{"compound": "tetragonal Mg₄NiSTe₄", "space_group": "#82", "method": "DFT-r2SCAN", "remark": "another spin order may be lower", "magnetic moment [μB per formula unit]": 2.0}
{"compound": "orthorhombic Cr₅Rh₆Cu", "space_group": "#71", "method": "DFT-r2SCAN", "magnetic moment [μB per formula unit]": 0.00}
{"compound": "orthorhombic Co₂AlB₂", "space_group": "#65", "method": "DFT-r2SCAN", "magnetic moment [μB per formula unit]": 0.00}
{"compound": "monoclinic CuIrS₄", "space_group": "#14", "method": "r2SCAN+rVV10", "magnetic moment [μB per formula unit]": 0.00}
{"compound": "cubic EuScIr₄", "space_group": "#216", "method": "DFT-r2SCAN", "magnetic moment [μB per formula unit]": 6.32}
{"compound": "cubic LiSmHoAl", "space_group": "#216", "method": "DFT-r2SCAN", "remark": "4f moments left out", "magnetic moment [μB per formula unit]": 0.00}
{"compound": "orthorhombic Cs₃VI₂Br₃", "space_group": "#63", "method": "r2SCAN+U", "magnetic moment [μB per formula unit]": 0.00}
{"compound": "orthorhombic Y₃CuTe₅", "space_group": "#63", "method": "DFT-r2SCAN", "magnetic moment [μB per formula unit]": 0.00}